Simulation summary

Cu2FeAlO4 (space group P-3m1) by DFT (r2SCAN) (remark: other calculations of this phase find no net moment) -> magnetic moment 5.00 μB per formula unit
Cr3V2O8 (space group P21) by PBE+U (remark: another spin order may be lower) -> magnetic moment 12.00 μB per formula unit
yttrium bismuth oxide (Y3BiO6) (space group #148) by hybrid DFT (HSE06) -> magnetic moment 0.00 μB per formula unit
manganese iron germanide (Mn3Fe2Ge3) (space group #193) by DFT (r2SCAN) -> magnetic moment 14.55 μB per formula unit
copper scandium sulfide (CuScS2) (space group #166) by r²SCAN+rVV10 -> magnetic moment 0.00 μB per formula unit
B1 Bi1 Mn1 O4 (space group #62) by r²SCAN+U -> magnetic moment 0.00 μB per formula unit
Ba4AuVO6 (space group Cmcm) by PBE+U (remark: another spin order may be lower) -> magnetic moment 2.00 μB per formula unit
B2 Ge2 O7 (space group #5) by DFT (r2SCAN) -> magnetic moment 0.00 μB per formula unit